[r2SCAN+U] Mg3V5O8 (space group No. 21): largest site-resolved magnetic moment = 2.20 Bohr magnetons, Js = 0.22 T, energetic preference for ferromagnetism over the lowest-lying alternative ordering = -250.1 meV per magnetic atom
[DFT-r2SCAN] KCrS (space group No. 129): mass per unit volume = 3.09 g/cm³, energy above the lowest-energy combination of other phases = 198 meV per atom, atomization energy per atom = 3.22 eV/atom
[DFT (LDA)] lead bromide (space group No. 64), nanosheet, 1-layer-thick film: energy of cleavage = 0.15 J m⁻²
[DFT-r2SCAN] anti-K2NiF4-type Ca4Bi2O: mass per unit volume = 5.33 g/cm³, energy above the lowest-energy combination of other phases = -73 meV per atom, atomization energy per atom = 3.98 eV/atom